First-principles data

According to DFT (PBEsol), La6Sn3Se2 in I4/mmm has a cell volume of 765.3 Å³, a number of formula units Z of 2 and a volume per atom of 34.78 Å³.
According to DFT (PBEsol), Au in No. 225 has a cell volume of 68.00 Å³ and a number of atoms in the cell of 4.
According to DFT-LDA, Ru2YP2 in No. 139 has a unit cell volume of 149.6 Å³ and a number of atoms in the cell of 10.
According to BKS (force field), orthorhombic tridymite (SiO2) in No. 20 has a unit-cell volume of 355.6 Å³, a number of formula units Z of 8 and a volume per atom of 14.82 Å³.
According to PET-OMat-S (machine-learned potential), InScF6 in No. 148 has a unit cell volume (hexagonal axes) of 402.9 Å³, a number of formula units Z of 3 and a volume per atom of 16.79 Å³.
At the BLYP level, ordered CdS0.25Se0.5Te0.25 in No. 8 shows a unit cell volume of 515.7 Å³ and a number of atoms in the cell of 16.
According to r2SCAN meta-GGA, SnP2Se6 in No. 146 has a conventional cell volume (hexagonal axes) of 747.6 Å³ and a number of atoms in the cell of 27.
According to r2SCAN meta-GGA, Ta6WAl in Pm-3 has a conventional cell volume (Z = 1) of 140.1 Å³.
According to DFT (PBE), anatase (TiO2) has a unit cell volume (Z = 4) of 140.7 Å³.
At the PET-OMat-S (machine-learned potential) level, In3Cd3Mg2 in No. 1 (remark: doubtful) shows a unit cell volume (Z = 1) of 190.8 Å³.
According to DFT-LDA, 84R-SiC has a unit cell volume (hexagonal axes) of 1692 Å³ and a number of atoms in the cell of 168.
According to MS1, Ga3AgBa in No. 107 has a unit cell volume of 229.5 Å³ and a number of formula units Z of 2.
According to SevenNet-0 (machine-learned potential), Sc4InN5 in Immm has a unit cell volume (20 atoms) of 235.1 Å³ and a volume per atom of 11.76 Å³.
According to MACE-MPA-0 (machine-learned potential), Ti2Si3C5 in No. 156 has a unit cell volume of 115.7 Å³, a number of formula units Z of 1 and a volume per atom of 11.57 Å³.
According to r²SCAN+U, orthorhombic perovskite YLaO3 has a volume of the unit cell (20 atoms) of 305.6 Å³.
At the r2SCAN meta-GGA level, AlAuMg in No. 189 shows a unit cell volume (9 atoms) of 162.1 Å³.
At the DFT (PBEsol) level, ordered GaAs0.75Sb0.25 in No. 8 shows a unit cell volume (32 atoms) of 769.9 Å³ and a volume per atom of 24.06 Å³.
According to r2SCAN meta-GGA, FrLiCmO3 in Cmcm has a cell volume (24 atoms) of 427.0 Å³.
At the DFT (PBE) level, ordered Cs0.5Rb0.5SnI3 in No. 123 shows a unit cell volume of 498.3 Å³ and a number of atoms in the cell of 10.
At the PET-OMAD-S (machine-learned potential) level, Zr5CuSn3 in P63/mcm shows a volume of the conventional unit cell of 368.9 Å³ and a number of atoms in the cell of 18.
According to HSE06 hybrid DFT, delafossite GaCuO2 in No. 166 has a volume of the conventional unit cell (hexagonal axes, 12 atoms) of 131.8 Å³.
At the PET-OMat-S (machine-learned potential) level, Cu3Co6Nb2Ta in No. 71 shows a unit-cell volume of 301.1 Å³, a number of atoms in the cell of 24 and a volume per atom of 12.55 Å³.
At the DFT-LDA level, HfSSe in P63mc shows a unit-cell volume (6 atoms) of 134.0 Å³.
At the r2SCAN meta-GGA level, Cu5Ti in No. 216 shows a unit cell volume of 299.8 Å³ and a number of formula units Z of 4.